DFT results

Ge3Si2O(PO4)6 (P-31c)
functional: r2SCAN
stiffness coefficient c<sub>11</sub>: 152 GPa
stiffness coefficient c<sub>12</sub>: 13.6 GPa
stiffness coefficient c<sub>13</sub>: 56.0 GPa
stiffness coefficient c<sub>33</sub>: 193 GPa
stiffness coefficient c<sub>44</sub>: 55.3 GPa
stiffness coefficient c<sub>15</sub>: -1.3 GPa

C<sub>12</sub>H<sub>8</sub>MnN<sub>10</sub> (#2)
functional: r2SCAN+rVV10
stiffness coefficient c<sub>11</sub>: 23.9 GPa
stiffness coefficient c<sub>12</sub>: 11.1 GPa
stiffness coefficient c<sub>13</sub>: 10.6 GPa
stiffness coefficient c<sub>22</sub>: 31.0 GPa
stiffness coefficient c<sub>23</sub>: 9.9 GPa
stiffness coefficient c<sub>33</sub>: 20.1 GPa

NbCrSi (#189)
functional: r2SCAN
stiffness coefficient c<sub>11</sub>: 317 GPa
stiffness coefficient c<sub>12</sub>: 92.4 GPa
stiffness coefficient c<sub>13</sub>: 116 GPa
stiffness coefficient c<sub>33</sub>: 283 GPa
stiffness coefficient c<sub>44</sub>: 132 GPa

NiV<sub>2</sub>(PO<sub>4</sub>)<sub>3</sub> (#2)
functional: r2SCAN+U
stiffness coefficient c<sub>24</sub>: -7.1 GPa
stiffness coefficient c<sub>25</sub>: -3.0 GPa
stiffness coefficient c<sub>26</sub>: -19.3 GPa
stiffness coefficient c<sub>34</sub>: -11.4 GPa
stiffness coefficient c<sub>35</sub>: -18.1 GPa
stiffness coefficient c<sub>36</sub>: -7.7 GPa

Sc2SbS (R3m)
functional: r2SCAN
stiffness coefficient c<sub>11</sub>: 128 GPa
stiffness coefficient c<sub>12</sub>: 41.6 GPa
stiffness coefficient c<sub>13</sub>: 57.1 GPa
stiffness coefficient c<sub>33</sub>: 168 GPa
stiffness coefficient c<sub>44</sub>: 59.6 GPa
stiffness coefficient c<sub>14</sub>: -3.1 GPa

Ca8Pt2Sb (C2/m)
functional: r2SCAN
stiffness coefficient c<sub>11</sub>: 61.5 GPa
stiffness coefficient c<sub>12</sub>: 24.1 GPa
stiffness coefficient c<sub>13</sub>: 22.0 GPa
stiffness coefficient c<sub>22</sub>: 70.6 GPa
stiffness coefficient c<sub>23</sub>: 19.4 GPa
stiffness coefficient c<sub>33</sub>: 49.9 GPa

Zr<sub>2</sub>Ge (#140)
functional: r2SCAN
stiffness coefficient c<sub>11</sub>: 232 GPa
stiffness coefficient c<sub>12</sub>: 68.9 GPa
stiffness coefficient c<sub>13</sub>: 76.4 GPa
stiffness coefficient c<sub>33</sub>: 233 GPa
stiffness coefficient c<sub>44</sub>: 109 GPa
stiffness coefficient c<sub>66</sub>: 76.7 GPa

SiP<sub>2</sub>O<sub>7</sub> (#176)
functional: r2SCAN
stiffness coefficient c<sub>11</sub>: 182 GPa
stiffness coefficient c<sub>12</sub>: -5.5 GPa
stiffness coefficient c<sub>13</sub>: 53.9 GPa
stiffness coefficient c<sub>33</sub>: 371 GPa
stiffness coefficient c<sub>44</sub>: 48.4 GPa

Zr<sub>6</sub>RhGa<sub>2</sub> (#189)
functional: r2SCAN
stiffness coefficient c<sub>11</sub>: 188 GPa
stiffness coefficient c<sub>12</sub>: 79.8 GPa
stiffness coefficient c<sub>13</sub>: 80.3 GPa
stiffness coefficient c<sub>33</sub>: 175 GPa
stiffness coefficient c<sub>44</sub>: 57.6 GPa

TmAu<sub>3</sub> (#59)
functional: r2SCAN
stiffness coefficient c<sub>11</sub>: 184 GPa
stiffness coefficient c<sub>12</sub>: 92.7 GPa
stiffness coefficient c<sub>13</sub>: 92.8 GPa
stiffness coefficient c<sub>22</sub>: 141 GPa
stiffness coefficient c<sub>23</sub>: 110 GPa
stiffness coefficient c<sub>33</sub>: 203 GPa

double perovskite Sr<sub>2</sub>YSbO<sub>6</sub>
functional: r2SCAN
stiffness coefficient c<sub>46</sub>: 5.5 GPa

Y<sub>4</sub>CuSeS<sub>2</sub> (#10)
functional: r2SCAN
stiffness coefficient c<sub>11</sub>: 133 GPa
stiffness coefficient c<sub>12</sub>: 44.4 GPa
stiffness coefficient c<sub>13</sub>: 61.9 GPa
stiffness coefficient c<sub>22</sub>: 142 GPa
stiffness coefficient c<sub>23</sub>: 64.8 GPa
stiffness coefficient c<sub>33</sub>: 115 GPa